Within DFT (PBEsol), monoclinic ZrO2 (P21/c) is found to have a unit-cell volume (Z = 4) of 139.8 Å³.
Within DFT (PBEsol), La5Pt2 (C2/c, no. 15) is found to have a unit-cell volume (Z = 4) of 833.8 Å³ and a volume per atom of 29.78 Å³.
P2S2Se (R-3m, no. 166) was studied in DFT-LDA, where its unit-cell volume (hexagonal axes) equals 271.1 Å³, its number of atoms in the cell equals 15 and its volume per atom equals 18.08 Å³.
AlW3 (Fm-3m, no. 225) was studied in PET-MAD-S 1.6 (machine-learned potential), where its unit-cell volume (16 atoms) equals 249.3 Å³.
Within r2SCAN meta-GGA, ReGa5 (Cmce, no. 64) is found to have a unit-cell volume of 860.6 Å³ and a number of atoms in the cell of 48.
Within DFT (PBEsol), MnFe2Co (Cmmm) is found to have a unit-cell volume (8 atoms) of 86.56 Å³.
Sc2N (P-3m1) was studied in rMS-RPBEl, where its unit-cell volume (3 atoms) equals 49.86 Å³.
Within r2SCAN meta-GGA, Ni7Cd2B7 (Cmcm, no. 63) is found to have a unit-cell volume of 611.8 Å³ and a number of atoms in the cell of 64.
Ba3ZnIr2O9 (P6_3/mmc, no. 194) was studied in r2SCAN meta-GGA, where its unit-cell volume (Z = 2) equals 409.2 Å³ and its volume per atom equals 13.64 Å³.
Within r2SCAN meta-GGA, Ti2VGeB4 (P3m1, no. 156) is found to have a unit-cell volume (Z = 1) of 80.72 Å³.
Hg34Cd2O35(O3) (C2, no. 5) was studied in HSE06 hybrid DFT, where its unit-cell volume equals 2664 Å³ and its number of formula units Z equals 2.
VGaRu2 (P4/mmm) was studied in MACE-MPA-0 (machine-learned potential), where its unit-cell volume equals 54.81 Å³, its number of atoms in the cell equals 4 and its volume per atom equals 13.70 Å³.
Within r2SCAN meta-GGA, LaRu4B4 (P4_2/n, no. 86) is found to have a unit-cell volume of 228.1 Å³ and a number of atoms in the cell of 18.
ZnAsS (Pmn2_1, no. 31) was studied in SevenNet-l3i5 (machine-learned potential), where its unit-cell volume (Z = 2) equals 115.4 Å³.
Within r2SCAN meta-GGA, ScAl3C3 (Pnma) is found to have a unit-cell volume (Z = 4) of 323.7 Å³.
Cu4TiS4 (I-42m, no. 121) was studied in r2SCAN meta-GGA, where its unit-cell volume (Z = 2) equals 309.2 Å³ and its volume per atom equals 17.18 Å³.